With PET-MAD-S 1.6 (machine-learned potential), we obtain for RbBC in P6₃/mmc a softest optical mode frequency at q = 0 (negative if unstable) of 73.69 cm^-1.
Calculations on PtSe₂Br₆ in P1̄ with r²SCAN+rVV10 yield a calculated E_gap of 1.64 eV.
With r²SCAN+U, we obtain for RbInTiF₆ in Cm a Vzz at the Rb nucleus of -1.61 ×10²¹ V/m², an EFG asymmetry parameter η at the Rb site of 0.56, an unsigned quadrupole coupling constant (QCC) of Rb of 5.18 MHz, a highest NQR transition frequency for Rb of 2.72 MHz, a Vzz at the In nucleus of -6.35 ×10²¹ V/m² and an EFG asymmetry parameter η at the In site of 0.12.
With GFN1-xTB (tight binding), we obtain for BeCu₂I₄ in I4̄2m a mean atomic volume of 30.5 A^3/atom.